orthorhombic InGaAl2N4 (space group Amm2, orthorhombic) by DFT (LDA) -> cell volume V 185.9 Å³, number of formula units Z 2, volume per atom 11.62 Å³
tetragonal Hg2ZnSe2Te (space group I-4m2, tetragonal) by DFT (LDA) -> unit-cell volume (12 atoms) 327.3 Å³
Cu3Nb2O8 (space group P-1) by DFT-r2SCAN -> unit cell volume 149.8 Å³, number of formula units Z 1, volume per atom 11.52 Å³
cubic tricalcium silicate (space group P-43m, cubic) by DFT-HSE06 -> unit cell volume 123.3 Å³, number of atoms in the cell 9, volume per atom 13.70 Å³